crystal & symmetry & system & method & relative coherence contribution to the lattice thermal conductivity at 300 K (BTE, r2SCAN, one element's mass changed) [%] & Γ$_{4ph}$/Γ$_{total}$ of heat-carrying phonons at 300 K (r2SCAN, BTE, mass of one element changed) [%] & κ-weighted median phonon MFP at 300 K with mass substitution on one element (Boltzmann transport, r2SCAN meta-GGA) [nm] & a-axis lattice thermal conductivity κ$_{lat}$ at 300 K with mass substitution on one element (r2SCAN, phonon BTE) [W m-1 K-1] & κ$_{l}$,b (300 K, BTE, r2SCAN, mass substitution on one element) [W m-1 K-1] & phonon thermal conductivity in the c direction at 300 K from the BTE with r2SCAN force constants and one element assigned a different mass [W m-1 K-1] \\
\hline
monoclinic ordered AgInTe$_{1.5}$S$_{0.5}$ & C2 & temperature: 300, mass of: Ag, mass: 63.5 & Boltzmann equation in r2SCAN+rVV10, with Ag's mass set to 63.5 & 10.16 & 29.7 & 21.5 & 1.05 & 1.11 & 0.95 \\
monoclinic Cu$_{2}$CdSiSeS$_{3}$ & Cm & temperature: 300, mass of: Cu, mass: 107.9 & Boltzmann equation in r2SCAN, with Cu's mass set to 107.9 & 3.01 & 15.2 & 95.1 & 3.45 & 3.17 & 3.04 \\
Sc2GeTe4 & C2/m & temperature: 300, mass of: Ge, mass: 40.1 & Boltzmann equation in r2SCAN+rVV10, with Ge's mass set to 40.1 & 11.45 & 11.2 & 16.6 & 1.26 & 2.25 & 1.43 \\